Computed values

r2SCAN+rVV10, quasi-harmonic to first order, at constant pressure gives Ag₂ZnBr₄ (Fd3̄m) a heat capacity at constant pressure at 300 K by r2SCAN of 173.6 J/(mol K).
r2SCAN, quasi-harmonic to first order, at constant pressure, with the electrons' part, if any gives ScHfAl₃C₄ (P6₃mc) a heat capacity at constant pressure at 300 K by r2SCAN of 162.0 J/(mol K).
r2SCAN+rVV10, quasi-harmonic to first order, at constant pressure, with the electrons' part, if any predicts that KBe₂(BO₃)F₂ (KBBF) (R32) has a heat capacity at constant pressure at 300 K by r2SCAN of 143.1 J/(mol K).
r2SCAN, quasi-harmonic to first order, at constant pressure, with the electrons' part, if any predicts that BaSc₂Si₃O₁₀ (P2₁/m) has a heat capacity at constant pressure at 300 K by r2SCAN of 272 J/(mol K).
r2SCAN, quasi-harmonic to first order, at constant pressure, with the electrons' part, if any predicts that CaErGa (Pnma) has a heat capacity at constant pressure at 300 K by r2SCAN of 73.5 J/(mol K).
r2SCAN, quasi-harmonic to first order, at constant pressure, with the electrons' part, if any predicts that CaAgSb (P63mc) has a heat capacity at constant pressure at 300 K by r2SCAN of 75.9 J/(mol K).
r2SCAN, quasi-harmonic to first order, at constant pressure, with the electrons' part, if any gives Ca₂Ir₃Al₉ (Cmcm) a heat capacity at constant pressure at 300 K by r2SCAN of 319 J/(mol K).
r2SCAN, quasi-harmonic to first order, at constant pressure predicts that TiMoRe2 (Fm-3m) has a heat capacity at constant pressure at 300 K by r2SCAN of 93.6 J/(mol K).